{"formula": "SrSeO3", "sg": "P21/c", "xc": "r2SCAN+rVV10", "vibrational entropy (50 K) [J/(mol K)]": 15.0, "vibrational entropy (100 K) [J/(mol K)]": 42.5, "vibrational entropy (200 K) [J/(mol K)]": 90.0, "vibrational entropy (298 K) [J/(mol K)]": 126.5, "vibrational entropy (600 K) [J/(mol K)]": 202.0, "vibrational entropy (1000 K) [J/(mol K)]": 263.0, "observed": "SrSeO3 (phase not stated): standard entropy = 104.7 J/(mol K) (single crystal, 298.15 K, derived from solubility product and reaction enthalpy, uncertainty 14.6, solubility and calorimetry)"}
{"formula": "KHg2F5", "sg": "P21/c", "case": "element: F", "xc": "PET-MAD, harmonic, on a structure that the potential relaxed and DFT didn't", "ratio of the lowest phonon gap's upper edge to its lower (1 if there is no gap) by a learned potential": 1, "zero-point energy by a learned potential [meV per atom]": 33.2, "vibrational entropy at 298 K by a learned potential [J/(mol K)]": 272.0, "mean frequency of F's vibrations by a learned potential [cm⁻¹]": 223, "mean force constant of F by a learned potential [N/m]": 64}
{"formula": "TiRuAl2", "sg": "P-6m2", "xc": "r2SCAN", "lowest optical phonon at the zone centre (negative if imaginary) [cm⁻¹]": 142.9, "mean linear thermal expansion coefficient at 300 K [10⁻⁶/K]": 8.061, "thermal expansion coefficient across the c axis at 300 K [10⁻⁶/K]": 7.750, "thermal expansion coefficient along the c axis at 300 K [10⁻⁶/K]": 8.683, "mean Grüneisen parameter at 300 K": 1.449, "heat capacity at constant pressure at 300 K [J/(mol K)]": 91.52}
{"formula": "VWPt2", "sg": "Cmmm", "xc": "PBEsol+DMFT", "electronic heat capacity coefficient γ [mJ/(mol K²)]": 9.780}
{"formula": "Rb2KCrF6", "sg": "I4/m", "xc": "r2SCAN+U", "isochoric heat capacity (50 K) [J/(mol K)]": 76, "isochoric heat capacity (100 K) [J/(mol K)]": 136, "isochoric heat capacity (200 K) [J/(mol K)]": 195, "isochoric heat capacity (298 K) [J/(mol K)]": 220, "isochoric heat capacity (600 K) [J/(mol K)]": 241, "isochoric heat capacity (1000 K) [J/(mol K)]": 246}
{"formula": "HfMnCo", "sg": "Imma", "xc": "r2SCAN", "energy above hull [meV/atom]": 20, "cohesive energy [eV/atom]": 5.06, "states at Fermi level [per eV per atom]": 0.66, "unenhanced Sommerfeld coefficient [mJ/(mol K²)]": 4.62, "density [g/cm³]": 11, "formation energy with spin-orbit coupling [eV/atom]": -0.295}
{"formula": "Hg3CdSe4", "sg": "Pmn21", "xc": "r2SCAN+rVV10", "isochoric heat capacity (50 K) [J/(mol K)]": 103.2, "isochoric heat capacity (100 K) [J/(mol K)]": 157.6, "isochoric heat capacity (200 K) [J/(mol K)]": 187.2, "isochoric heat capacity (298 K) [J/(mol K)]": 193.6, "isochoric heat capacity (600 K) [J/(mol K)]": 198.4, "isochoric heat capacity (1000 K) [J/(mol K)]": 199.2}
{"formula": "VSeCl", "sg": "P21/m", "xc": "PBEsol+DMFT", "remark": "doubtful: the result may owe much to the strain of another method's geometry", "electronic heat capacity coefficient γ [mJ/(mol K²)]": 15.705}
{"formula": "Be5Sc", "sg": "P6/mmm", "xc": "PET-OMAD-S (machine-learned potential)", "lowest optical phonon at the zone centre (negative if imaginary) [cm⁻¹]": 270.2, "mean linear thermal expansion coefficient at 300 K [10⁻⁶/K]": 9.474, "thermal expansion coefficient across the c axis at 300 K [10⁻⁶/K]": 8.975, "thermal expansion coefficient along the c axis at 300 K [10⁻⁶/K]": 10.47, "mean Grüneisen parameter at 300 K": 1.028, "heat capacity at constant pressure at 300 K [J/(mol K)]": 104.82}
{"formula": "YRh3C", "sg": "Pm-3m", "xc": "r2SCAN", "energy above hull [meV/atom]": 8, "cohesive energy [eV/atom]": 6.16, "states at Fermi level [per eV per atom]": 0.09, "unenhanced Sommerfeld coefficient [mJ/(mol K²)]": 1.10, "density [g/cm³]": 9.51}
{"formula": "α′-AlH3", "xc": "r2SCAN", "isochoric heat capacity (50 K) [J/(mol K)]": 2.4, "isochoric heat capacity (100 K) [J/(mol K)]": 10.4, "isochoric heat capacity (200 K) [J/(mol K)]": 25.2, "isochoric heat capacity (298 K) [J/(mol K)]": 38.8, "isochoric heat capacity (600 K) [J/(mol K)]": 66.8, "isochoric heat capacity (1000 K) [J/(mol K)]": 83.6, "observed": "AlH3 (hexagonal, R-3c): heat capacity = 9.61 cal/(mol K) (298.15 K, calorimetry)"}
{"formula": "SrNi9P5", "sg": "P63/mmc", "xc": "r2SCAN", "energy above hull [meV/atom]": 0.0, "cohesive energy [eV/atom]": 4.74, "states at Fermi level [per eV per atom]": 0.54, "unenhanced Sommerfeld coefficient [mJ/(mol K²)]": 19.2, "density [g/cm³]": 6.63}
{"formula": "Mn2Ni3Si", "sg": "P63/mmc", "xc": "r2SCAN", "energy above hull [meV/atom]": 3, "cohesive energy [eV/atom]": 4.62, "states at Fermi level [per eV per atom]": 0.55, "unenhanced Sommerfeld coefficient [mJ/(mol K²)]": 7.74, "density [g/cm³]": 7.29}
{"formula": "GaSb", "sg": "R-3m", "xc": "r2SCAN", "entropy at 298.15 K [J/(mol K)]": 76.22, "observed": "GaSb (F-43m): standard entropy = 18.48 cal/(mol K) (298 K)"}
{"formula": "ZnCu3S4", "sg": "P-43m", "xc": "PBEsol+DMFT", "electronic heat capacity coefficient γ [mJ/(mol K²)]": 14.712}
{"formula": "NaZr4Se8", "sg": "R-3m", "xc": "a learned potential, quasi-harmonic to first order, at constant pressure, without any electrons' part, on a structure that the potential relaxed and DFT didn't", "heat capacity at constant pressure at 300 K by a learned potential [J/(mol K)]": 312}
{"formula": "K2CdCr2O8·2H2O", "sg": "P-1", "xc": "r2SCAN", "vibrational entropy (50 K) [J/(mol K)]": 42, "vibrational entropy (100 K) [J/(mol K)]": 125, "vibrational entropy (200 K) [J/(mol K)]": 272, "vibrational entropy (298 K) [J/(mol K)]": 384, "vibrational entropy (600 K) [J/(mol K)]": 631, "vibrational entropy (1000 K) [J/(mol K)]": 838}
{"formula": "MnRhAl2", "sg": "P4/mmm", "xc": "r2SCAN", "energy above hull [meV/atom]": 35, "cohesive energy [eV/atom]": 4.67, "states at Fermi level [per eV per atom]": 0.32, "unenhanced Sommerfeld coefficient [mJ/(mol K²)]": 3.04, "density [g/cm³]": 6.56}
{"formula": "Ti3VFe4Sb4", "sg": "I-42m", "xc": "PBEsol+DMFT at 600 K with a fixed double counting", "magnetic ions' share of the states at the poorer edge of the gap by DMFT, taken as 0 if there is no gap or a wide band sets it [%]": 0.00, "electronic heat capacity coefficient by DMFT [mJ/(mol K²)]": 95}
{"formula": "AgCdSb", "sg": "F-43m", "xc": "r2SCAN+rVV10", "energy above hull [meV/atom]": 70, "cohesive energy [eV/atom]": 2.42, "states at Fermi level [per eV per atom]": 0.28, "unenhanced Sommerfeld coefficient [mJ/(mol K²)]": 2.01, "density [g/cm³]": 7.98, "formation energy with spin-orbit coupling [eV/atom]": 0.007}
{"formula": "CrTiSiN", "sg": "R3m", "xc": "PBEsol+DMFT", "electronic heat capacity coefficient γ [mJ/(mol K²)]": 29.608}
{"formula": "Ce2PtIn8", "sg": "P4/mmm", "xc": "r2SCAN", "energy above hull [meV/atom]": 0.0, "cohesive energy [eV/atom]": 3.57, "states at Fermi level [per eV per atom]": 0.45, "unenhanced Sommerfeld coefficient [mJ/(mol K²)]": 11.6, "density [g/cm³]": 8.50, "formation energy with spin-orbit coupling [eV/atom]": -0.585}
{"formula": "Zr3Se4", "sg": "Cmmm", "xc": "r2SCAN", "energy above hull [meV/atom]": 89, "cohesive energy [eV/atom]": 5.37, "states at Fermi level [per eV per atom]": 0.56, "unenhanced Sommerfeld coefficient [mJ/(mol K²)]": 9.24, "density [g/cm³]": 6.24}
{"formula": "Ba2Pd5Sn3", "sg": "Ibam", "xc": "r2SCAN", "energy above hull [meV/atom]": 39, "cohesive energy [eV/atom]": 4.12, "states at Fermi level [per eV per atom]": 0.49, "unenhanced Sommerfeld coefficient [mJ/(mol K²)]": 11.6, "density [g/cm³]": 8.21, "formation energy with spin-orbit coupling [eV/atom]": -0.677}